DFT results

HfAuSi (space group C2/m)
functional: DFT (r2SCAN)
unit cell volume (12 atoms): 203.9 Å³

monoclinic Rb2Zn3Se4O12 (space group P21/c)
functional: rVV10
unit cell volume (84 atoms): 1472 Å³
volume per atom: 17.52 Å³

K2CaMg2Te4 (space group C2/m)
functional: MACE-MPA-0 (machine-learned potential)
unit cell volume: 642.1 Å³
number of formula units Z: 2

NaCl (sodium chloride)
functional: PET-OMat-S+D3(BJ) (machine-learned potential)
unit cell volume: 173.5 Å³
number of atoms in the cell: 8